Simulation summary

| Formula | Symmetry | Functional | Remark | Result |
|---|---|---|---|---|
| Li2Ba4OF8 | P4/mmm | DFT-r2SCAN | - | M_tot per f.u. 0.00 Bohr magnetons |
| beta-gallium telluride | - | r2SCAN+D4 | - | M_tot per f.u. 0.00 Bohr magnetons |
| MgNiCu | Imma | DFT-r2SCAN | - | total spin moment 0.00 μB per formula unit |
| RuPtCoAl3 | P4mm | WC | - | magnetic moment per formula unit 0.27 μB |
| Hf2VW | Fm-3m | optPBE-vdW | another spin order may be lower | magnetic moment per formula unit 2.73 μB |
| Fe5Pd6Ge | Immm | DFT-PBEsol | another spin order may be lower | magnetic moment 16.11 μB/formula unit |
| TlCuHfS3 | Cmcm | DFT-r2SCAN | - | total spin moment 0.00 μB/formula unit |
| Re2Os2Ir | R-3m | DFT-r2SCAN | - | magnetic moment 0.00 μB per formula unit |
| VO2 | Fm-3m | DFT-PBEsol | another spin order may be lower | net moment 1.00 μB/formula unit |
| NpSn2Cl8 | C2/m | r2SCAN+rVV10 | - | total magnetic moment 3.00 μB per formula unit |
| Co2PdCuO | P4/mmm | PBEsol+SOC | another spin order may be lower | magnetic moment 2.82 μB/formula unit |
| Fe3CoPd2 | P2/m | DFT-r2SCAN | another spin order may be lower | M_tot 11.34 μB per formula unit |
| CsKSn2S3 | R32 | r2SCAN+rVV10 | - | total spin moment per formula unit 0.00 μB |
| Sr8VPt3O16 | I-4 | PBE+U | another spin order may be lower | total magnetic moment per formula unit 1.01 μB |
| Sr7Hg4Cd3 | P4/mmm | DFT-r2SCAN | - | magnetic moment per formula unit 0.00 μB |
| RaCoAm2S5 | I4/mcm | DFT-r2SCAN | - | net moment 9.0 μB/formula unit |
| Y2NbS5 | P-1 | r2SCAN+rVV10 | - | total spin moment 0.00 μB/formula unit |
| Mn3Co4Ge | Im-3m | DFT-r2SCAN | - | magnetic moment 13.03 μB/formula unit |
| Ti8O13 | R-3 | DFT-r2SCAN | - | magnetic moment 0.00 μB/formula unit |
| HfCoPtSi2 | Cmme | DFT (LDA) | - | net moment per formula unit 0.32 μB |
| Mn3Fe2Co2 | Cm | DFT-PBEsol | another spin order may be lower | M_tot per f.u. 10.10 Bohr magnetons |
| CaCoSn | P4/nmm | r2SCAN+rVV10 | other calculations of this phase find no net moment | total magnetic moment 1.6 μB/formula unit |
| MnRh2S4 | Fd-3m | r2SCAN+rVV10 | - | net magnetic moment 0.00 μB per formula unit |
| Sc2Pt5Ga | Pbam | DFT-r2SCAN | - | net moment 0.00 μB/formula unit |